Task: estimate the r2SCAN+rVV10 result for ClGdHI (space group P-3m1).
Answer: energy separation to the next conduction band of the same spin 0.00 eV, effective hole mass 1.8 m_e, density of states effective mass of holes 4.7 m_e, effective density of states in the valence band at 300 K 2.6e+20 per cm³ and ΔE to next VB (same spin) 0.00 eV